DFT results

r2SCAN meta-GGA predicts that hexagonal C2TiW(10-11) (P63/mmc, No. 194) has a γ_surf of 2.98 J m⁻².